Calculated properties

Within hybrid DFT (HSE06), SrMgZn5 (I-4m2) is found to have a density of states N(E) averaged over approximately E_F ± 0.2 eV of 0.215 states/eV per atom.

CoAu5 (Cmmm) was studied in DFT (r2SCAN) (remark: not the ground state), where its density of states N(E) averaged over approximately E_F ± 0.2 eV equals 0.315 states/eV per atom, its spin polarization around the Fermi energy equals -16.35 % and its largest atomic spin magnetic moment equals 2.056 Bohr magnetons.

Within DFT (r2SCAN), RePd5Ge (P4/mmm) (remark: doubtful: the run may have ended in a false, metastable or unconverged electronic or spin state) is found to have a density of states N(E) averaged over approximately E_F ± 0.2 eV of 0.975 states/eV per atom.

Within DFT-PBEsol, YPdLi4 (F-43m) is found to have a density of states N(E) averaged over approximately E_F ± 0.2 eV of 0.837 states/eV per atom, an elastic stiffness c11 of 48.95 GPa, an elastic stiffness c12 of 35.21 GPa, an elastic stiffness c44 of -3.51 GPa, an orientationally averaged unscreened plasma frequency of 3.707 eV and a bulk resistivity × MFP, directional mean of 12.43 10⁻¹⁶ Ω m².